crystal  case  method  lowest obtained energy ΔE_min at 3.84 Å defect spacing and charge -2, measured from the closest-pair configuration [eV]  lowest obtained energy ΔE_min at 4.02 Å defect spacing and charge -2, measured from the closest-pair configuration [eV]  lowest obtained energy ΔE_min at 4.24 Å defect spacing and charge -2, measured from the closest-pair configuration [eV]  lowest obtained energy ΔE_min at 4.36 Å defect spacing and charge -2, measured from the closest-pair configuration [eV]  lowest obtained energy ΔE_min at 4.45 Å defect spacing and charge -2, measured from the closest-pair configuration [eV]  lowest obtained energy ΔE_min at 4.49 Å defect spacing and charge -2, measured from the closest-pair configuration [eV]
monoclinic hafnium(IV) oxide  C substituting for O complexed with Ti substituting for Hf (C_O–Ti_Hf)  r2SCAN meta-GGA  0.57  0.68  0.63  0.67  0.62  0.44